Compound  Symmetry  System  Method  Remark  Result
OsRbF₆  R3̄, #148  -  SevenNet-0 (machine-learned potential)  -  formation energy -2.12 eV atom⁻¹
PuSrLiBr₆  P3̄1c, #163  -  r2SCAN+U  -  magnitude of CQ(Sr) 1.80 MHz; position of the highest-frequency peak in the strontium NQR spectrum 0.299 MHz; EFG Vzz (Br) -9.85 ×10²¹ V/m²; Br-site field-gradient asymmetry parameter 0.90; magnitude of CQ(Br) 73.5 MHz; position of the highest-frequency peak in the bromine NQR spectrum 41.4 MHz
SnCaBa  P4/nmm, #129  evaluated at temperature T = 300 K  DFT (r2SCAN)  -  lattice thermal conductivity 2.1 W m⁻¹ K⁻¹; kL (no isotope scattering) 2.2 W m⁻¹ K⁻¹; lattice thermal conductivity including grain-boundary scattering (100 nm grains) 1.6 W m⁻¹ K⁻¹; phonon thermal diffusivity Dph 2.0 mm²/s; isochoric volumetric heat capacity 1.04 MJ/(m³ K); heat-capacity-weighted anharmonic linewidth (% of frequency) 1.9
Bi₂RhZr₄  I4/mcm, #140  -  DFT (r2SCAN)  -  unscreened free-electron (Drude) plasma energy 2.03 eV; minimum unscreened plasma energy over polarizations 1.54 eV; lowest plasmon energy ħω_pl 15.42 eV; solar absorptance at zero transmittance 48 %; visible light transmission (VLT) through a 10 nm film 27 %; width of the hyperbolic frequency range 0.00 eV
BaLi₂Se₂  I4/mmm, #139  -  r2SCAN shifted to the HSE06 gap  -  theoretical absorption onset relative to the band gap 0.35 eV; threshold energy for direct absorption of 10 per micrometer 3.82 eV; optical absorption coefficient for vertical transitions at a wavelength of 589 nm 0.00 per μm; ideal solar conversion efficiency of a 0.5 micron thick PV cell without phonon-assisted absorption 4.7 %
Heusler SnPd₂Hf  -  -  BEEF-vdW  without LO-TO splitting  ω_max(Γ) 140 cm-1
ZnCdSSe  P4̄m2, #115  -  N12  doubtful  mean clamped-ion dielectric constant 6.401; mean long-wavelength refractive index 2.530
SrAu3Zn2  P6/mmm  -  DFT (r2SCAN)  -  ε2 at 0.5 eV excluding the intraband (Drude) term 36; ε2 at 0.75 eV excluding the intraband (Drude) term 64; ε2 at 1 eV excluding the intraband (Drude) term 40; ε2 at 1.25 eV excluding the intraband (Drude) term 19; ε2 at 1.5 eV excluding the intraband (Drude) term 10; ε2 at 2 eV excluding the intraband (Drude) term 6.0
Pd₂Ba₃Sb₄  C2/m, #12  -  r2SCAN+rVV10  -  unscreened free-electron (Drude) plasma energy 2.40 eV; minimum unscreened plasma energy over polarizations 1.60 eV; lowest plasmon energy ħω_pl 11.22 eV; solar absorptance at zero transmittance 54 %; visible light transmission (VLT) through a 10 nm film 38 %; width of the hyperbolic frequency range 0.00 eV
Cd₇S₂Se₃Te₂  R3m, #160  -  hybrid DFT (HSE06)  -  theoretical minimum direct energy gap 0.799 eV; directional harmonic mean hole mass ⟨1/mh*⟩⁻¹ 0.314 m_e
PtFeZr₂Sb₂  I4̄2d, #122  -  DFT (r2SCAN)  -  one-dimensional r.m.s. amplitude of vibration of zirconium atoms at 298 K 0.064 Å; one-dimensional r.m.s. amplitude of vibration of iron atoms at 298 K 0.065 Å; one-dimensional r.m.s. amplitude of vibration of platinum atoms at 298 K 0.064 Å; one-dimensional r.m.s. amplitude of vibration of antimony atoms at 298 K 0.064 Å
C₂₄H₃₂CoN₁₀O₁₀  P1̄, #2  -  r2SCAN+rVV10  -  hole mass 2° off the a-axis 47 m_e